Simulation summary

Sr₂CrAmO₆ [P2₁/c, No. 14] by HSE06 -> theoretical band gap 1.82 eV
YScPdAg [P4mm, No. 99] by r2SCAN -> states at the Fermi level 0.77 per eV per atom
CuAuAl₂Te₄ [I-4, No. 82], conduction electrons by r2SCAN + SOC -> highest power factor over relaxation time (300 K) 13 ×10¹⁰ W/(m K² s), highest power factor over relaxation time (600 K) 44 ×10¹⁰ W/(m K² s), highest power factor over relaxation time (900 K) 75 ×10¹⁰ W/(m K² s)
BaSrS₂ [R-3m, No. 166] by GW (G0W0@r2SCAN) -> theoretical band gap 3.99 eV
Sr₄Bi₂S [Cmce, No. 64] by r2SCAN+rVV10 and r2SCAN -> strongest infrared line 309 cm-1, strongest infrared line's intensity 360 km/mol, total infrared intensity 1806 km/mol, highest polar longitudinal frequency 322 cm-1
zirconium molybdate phosphate [Pbcn, No. 60] by r2SCAN -> distance to the next valence band 0.00 eV
C₁₀H₆Cd₂O₁₀ [C2/c, No. 15] by r2SCAN + SOC -> valence spin splitting 0.00 meV, valence spin splitting coefficient α 0.00 eV Å, conduction spin splitting 0.00 meV, conduction spin splitting coefficient α 0.00 eV Å
Cr₃N [C222₁, No. 20] by r2SCAN -> elastic constant (C11) 236 GPa, elastic constant (C12) 35.9 GPa, elastic constant (C13) 99.3 GPa, elastic constant (C22) 335 GPa, elastic constant (C23) 15.2 GPa, elastic constant (C33) 249 GPa
Sc₃IrGa₅ [Amm2, No. 38] by r2SCAN -> states at Fermi level with spin-orbit coupling 0.32 per eV per atom
Pna21 ZnCl2(100) on Immm CsS(011) by r2SCAN+rVV10 with HSE06 band edges -> valence offset (film less substrate) -2.35 eV, conduction offset (film less substrate) 0.518 eV
In₂BNSb₂ [Cm, No. 8] by SCAN+rVV10 -> formation energy 0.09 eV per atom
In₂GaNAs₂ [I-4m2, No. 119] by r2SCAN -> lowest optical phonon at the zone centre (negative if imaginary) 59.47 cm⁻¹
Mg12ZnIn3 [P4/mmm] by r2SCAN -> formation energy -0.08 eV per atom
CaY₂ScSe₄ [P2/m, No. 10] by r2SCAN -> volume 23.4 Å³ per atom
TiTa₃O₆ [R-3, No. 148], calculated at 300 K by r2SCAN+U -> lattice thermal conductivity within one 100 nm grain (a) 4.5 W/(m K), lattice thermal conductivity within one 100 nm grain (b) 4.5 W/(m K), lattice thermal conductivity within one 100 nm grain (c) 5.9 W/(m K)
tetragonal MgGeAs₂(001) contacted by cubic LaPd₃(100) by r2SCAN+rVV10 with HSE06 band edges (remark: this method failed a lab check: a barrier's change between two metals on one substrate) -> electron barrier 1.00 eV, hole barrier 0.51 eV